{"formula": "Cu₂RhCo₃Mo₂", "sg": "C222, #21", "xc": "DFT (PBEsol)", "remark": "doubtful: it relaxed to a cell whose proportions differ from the given one's by over 8%", "unit-cell volume (Z = 2) [Å³]": 192.3}
{"formula": "Sc₃MgGeN₅", "sg": "Cmc2₁, #36", "xc": "r2SCAN meta-GGA", "unit cell volume (80 atoms) [Å³]": 904.0, "volume per atom [Å³]": 11.30}
{"formula": "SnPb₂Se₃", "sg": "I4/mmm, #139", "xc": "DFT (PBEsol)", "cell volume V (12 atoms) [Å³]": 332.3}
{"formula": "CSi7", "sg": "P-43m", "xc": "DFT (PBEsol)", "volume of the unit cell (Z = 1) [Å³]": 137.5}
{"formula": "GaZn₃Ba₄", "sg": "Pmm2, #25", "xc": "r2SCAN+rVV10", "unit cell volume (Z = 1) [Å³]": 269.8}
{"formula": "MgSbF₅", "sg": "P2₁/c, #14", "xc": "PET-MAD-S 1.6 (machine-learned potential)", "cell volume [Å³]": 381.8, "number of formula units Z": 4}
{"formula": "SrPtAs", "sg": "P-6m2", "xc": "SCAN", "unit-cell volume (Z = 1) [Å³]": 69.87}
{"formula": "Mo₅Ge₃", "sg": "I4/mcm, #140", "xc": "PET-MAD-S 1.6 (machine-learned potential)", "unit cell volume (Z = 4) [Å³]": 480.2}
{"formula": "TiGeN₂O", "sg": "Cm, #8", "xc": "DFT (PBEsol)", "unit cell volume (20 atoms) [Å³]": 282.2}
{"formula": "GeS2", "sg": "Pnnm", "xc": "HISS", "volume of the unit cell [Å³]": 132.9, "number of atoms in the cell": 6, "volume per atom [Å³]": 22.15}
{"formula": "AuCa₃Sr", "sg": "Cm, #8", "xc": "r2SCAN meta-GGA", "unit cell volume (20 atoms) [Å³]": 743.4}
{"formula": "Zn₃Ca₂Se₄Te", "sg": "R3m, #160", "xc": "r2SCAN meta-GGA", "conventional cell volume (hexagonal axes) [Å³]": 849.5, "number of formula units Z": 3}
{"formula": "Mg5Zn3S8", "sg": "R3m", "xc": "MACE-MPA-0 (machine-learned potential)", "volume of the unit cell (hexagonal axes, 48 atoms) [Å³]": 839.6, "volume per atom [Å³]": 17.49}
{"formula": "AlPbAg₂F₈", "sg": "P1̄, #2", "xc": "r2SCAN meta-GGA", "unit cell volume [Å³]": 170.4, "number of atoms in the cell": 12, "volume per atom [Å³]": 14.20}
{"formula": "LuSiGeNbO₈", "sg": "I4̄m2, #119", "xc": "DFT (PBE)", "unit-cell volume (24 atoms) [Å³]": 278.0}
{"formula": "Y₂Sr₂Se₅", "sg": "Cmcm, #63", "xc": "r2SCAN meta-GGA", "cell volume [Å³]": 1043, "number of formula units Z": 4}
{"formula": "Cu₄RhSc", "sg": "F4̄3m, #216", "xc": "HSE06 hybrid DFT", "unit cell volume [Å³]": 324.6, "number of formula units Z": 4}
{"formula": "Ga₄TeSeS₂", "sg": "P3m1, #156", "xc": "PBE+D3(BJ)", "unit cell volume [Å³]": 194.0, "number of formula units Z": 1}
{"formula": "rhombohedral GeTe", "xc": "PET-MAD-S 1.6 (machine-learned potential)", "volume of the unit cell (hexagonal axes) [Å³]": 166.9, "number of atoms in the cell": 6}
{"formula": "HfZrSe2Te2", "sg": "P2/m", "xc": "DFT (PBEsol)", "volume of the unit cell [Å³]": 161.1, "number of atoms in the cell": 6}
{"formula": "CaHCl", "sg": "P6₃/mmc, #194", "xc": "PET-OMAD-S (machine-learned potential)", "volume of the conventional unit cell [Å³]": 98.69, "number of formula units Z": 2}
{"formula": "Sn₂NbZrTe₇Se", "sg": "Pm, #6", "xc": "rev-vdW-DF2", "cell volume [Å³]": 365.9, "number of formula units Z": 1, "volume per atom [Å³]": 30.49}
{"formula": "MoN", "sg": "P6₃/mmc, #194", "xc": "DFT (PBE)", "cell volume V [Å³]": 80.71, "number of formula units Z": 4, "volume per atom [Å³]": 10.09}
{"formula": "tetragonal SiS₂", "xc": "DFT (PBEsol)", "conventional cell volume [Å³]": 260.4, "number of atoms in the cell": 12, "volume per atom [Å³]": 21.70}